At the r2SCAN+rVV10 level, amorphous hafnium lanthanum oxynitride (Hf$_{0.64}$La$_{0.36}$O$_{1.149}$N$_{0.447}$) (remark: a learned potential made the glass) shows a specific heat capacity in the harmonic approximation at 100 K of 0.129 J g⁻¹ K⁻¹, a specific heat capacity in the harmonic approximation at 150 K of 0.182 J g⁻¹ K⁻¹, a specific heat capacity in the harmonic approximation at 200 K of 0.222 J g⁻¹ K⁻¹, a specific heat capacity in the harmonic approximation at 250 K of 0.251 J g⁻¹ K⁻¹, a specific heat capacity in the harmonic approximation at 300 K of 0.272 J g⁻¹ K⁻¹ and a specific heat capacity in the harmonic approximation at 400 K of 0.298 J g⁻¹ K⁻¹.
According to r²SCAN, TlCuMnSe$_{2}$ (space group I$\bar{4}$m2) has a mean atoms-in-molecules (AIM) basin volume for Tl of 30.0 Å³, a mean atoms-in-molecules (AIM) basin volume for Cu of 14.3 Å³, a mean atoms-in-molecules (AIM) basin volume for Mn of 12.9 Å³ and a mean atoms-in-molecules (AIM) basin volume for Se of 28.6 Å³.